* tetragonal WLiH4 in I41/amd, element: H: PET-MAD, harmonic, on a structure that the potential relaxed and DFT didn't rms displacement of H along one axis at 298 K from a machine-learned potential 0.130 Å
* rhombohedral TaLiH4 in R-3m, element: H: PET-MAD, harmonic, on a structure that the potential relaxed and DFT didn't rms displacement of H along one axis at 298 K from a machine-learned potential 0.137 Å